1. cesium tin(IV) bromide (Cs2SnBr6) (P6_3mc): r²SCAN+rVV10 unit cell volume 625.0 Å³, number of atoms in the cell 18, volume per atom 34.72 Å³